DFT results

DFT-r2SCAN run on BaPd4Si4 in I4/m finished: optical dielectric constant (real part, 633 nm) = 17, imaginary dielectric function ε2(633 nm) = 18
DFT-r2SCAN run on ZnIn₄Ga in #97 finished: optical dielectric constant (real part, 633 nm) = -43, imaginary dielectric function ε2(633 nm) = 19
DFT-r2SCAN run on SrMg₂Ir in #63 finished: optical dielectric constant (real part, 633 nm) = -5.1, imaginary dielectric function ε2(633 nm) = 16
DFT-r2SCAN run on LaRhCuGaSn in #129 finished: optical dielectric constant (real part, 633 nm) = -6.2, imaginary dielectric function ε2(633 nm) = 14
DFT-r2SCAN run on Ti₂CrCo in #225 finished: optical dielectric constant (real part, 633 nm) = -4.0, imaginary dielectric function ε2(633 nm) = 19
DFT-r2SCAN run on La2Ni4PdSi3 in P-4m2 finished: optical dielectric constant (real part, 633 nm) = -4.3, imaginary dielectric function ε2(633 nm) = 18
r2SCAN+rVV10 run on I in Immm finished: optical dielectric constant (real part, 633 nm) = -8.2, imaginary dielectric function ε2(633 nm) = 0.70
DFT-r2SCAN run on Sc₃MgO in #8 finished: optical dielectric constant (real part, 633 nm) = -3.0, imaginary dielectric function ε2(633 nm) = 15
r2SCAN+rVV10 run on Ba₂RhInN in #123 finished: optical dielectric constant (real part, 633 nm) = -6.1, imaginary dielectric function ε2(633 nm) = 8.4
DFT-r2SCAN run on Hf2TaCo2 in Immm finished: optical dielectric constant (real part, 633 nm) = -1.8, imaginary dielectric function ε2(633 nm) = 26
DFT-r2SCAN run on Zr₇Ag in #225 finished: optical dielectric constant (real part, 633 nm) = -11, imaginary dielectric function ε2(633 nm) = 15
DFT-r2SCAN run on Ca₂Au₄Al₃Sn in #115 finished: optical dielectric constant (real part, 633 nm) = -11, imaginary dielectric function ε2(633 nm) = 24